First-principles data

[a learned potential, harmonic, on a structure that the potential relaxed and DFT didn't] HoB6 (holmium hexaboride) (space group Pm-3m), element: Ho: upper edge divided by lower edge of the lowest-frequency gap in the phonon spectrum computed with a machine-learning force field (1 without a gap) = 1.86, zero-point energy from a machine-learned potential = 113.3 meV atom⁻¹, vibrational entropy at 298 K from a machine-learning potential = 100.1 J/(mol K), MLIP-predicted mean holmium phonon frequency = 57 cm⁻¹, rms displacement of Ho along one axis at 298 K from a machine-learned potential = 0.119 Å
[r²SCAN] RhTiZn (space group Cmcm): formation energy relative to the convex hull = 42 meV atom⁻¹, atomisation energy per atom = 4.49 eV atom⁻¹, DOS at the Fermi level = 0.50 per eV per atom, band-structure Sommerfeld coefficient γ_band = 3.51 mJ/(mol K²), D_calc = 8.06 g/cm³